Simulation summary

crystal & space group & case & theory & remark & net spin moment [μB per atom] \\
\hline
CrSeBr (chromium selenide bromide) & No. 59 & - & r2SCAN+rVV10 & the magnetic order is undecided & 1.00 \\
Zr₇Li₂S₉ & No. 156 & - & DFT-PBEsol & - & 0.00 \\
RuPbTeO₆ & No. 149 & -1% biaxial strain in the (0001) plane & DFT-r2SCAN & - & 0.22 \\
Ga₂CoIr & No. 123 & - & DFT-PBEsol & - & 0.06 \\
Pt₄Ni₃Al & No. 139 & - & DFT-HSE06 & - & 0.54 \\
RuLi₂Br₆ & No. 148 & - & PBEsol+SOC & - & 0.22 \\
Th₅PSe₄ & No. 139 & - & r2SCAN+rVV10 & - & 0.00 \\
Eu₂TlS₃ & No. 164 & - & r2SCAN+rVV10 & - & 0.00 \\